| Crystal | Space group | Case | Method | Remark | Result |
|---|---|---|---|---|---|
| AlW6O15F6 | R-3, No. 148 | - | DFT-r2SCAN | - | magnetic moment 0.00 Bohr magnetons per atom |
| La4Bi2S9 | Pnma | Mg on La's site, site 4c at 0.32 0.25 0.27 | DFT-HSE06 | - | transition level (+/-) above E_v 0.46 eV; transition level (+/-) below E_c 1.25 eV |
| zircon-type ScVO4 | I4_1/amd, No. 141 | nitrogen-on-oxygen substitution | r²SCAN with HSE06 band edges | further charges may be stable | zero-phonon line energy E_ZPL for capture of an electron by the defect with charge 0 2.18 eV; relaxation energy E_rel (electron capture, initial charge 0) 0.84 eV; average phonon energy for electron capture in charge state 0 75 meV; peak photon energy emitted if electron capture by the 0 charge state is radiative 1.34 eV |
| Mn3Fe2RhAs3 (manganese iron rhodium arsenide) | Amm2, No. 38 | - | DFT-r2SCAN | - | 3d-projected local density of states at the Fermi level per eV per manganese atom 0.30; 3d-projected local density of states at the Fermi level per eV per iron atom 0.53; 4d-projected local density of states at the Fermi level per eV per rhodium atom 0.39; 4s-projected local density of states at the Fermi level per eV per arsenic atom 0.034; 4p-projected local density of states at the Fermi level per eV per arsenic atom 0.23 |